1. rhodium aluminum chloride (RhAlCl₆) [C2]: HSE06+BSE spectral position of the lowest-energy bright exciton 3.037 eV
2. C₆H₁₂N₂PdS₄ [P-1]: HSE06+BSE spectral position of the lowest-energy bright exciton 2.404 eV
3. Na₂PtC₆N₆ [P-31m], biaxial ε_∥ = +1.5%, (0001) plane: HSE06+BSE spectral position of the lowest-energy bright exciton 5.410 eV, n(589 nm) with excitonic effects 1.695 [lab value: unstrained Na2PtC6N6 (phase not stated): refractive index = 1.549 (single crystal, least principal value)]
4. C₅FeO₅ [C2/c]: HSE06+BSE spectral position of the lowest-energy bright exciton 2.333 eV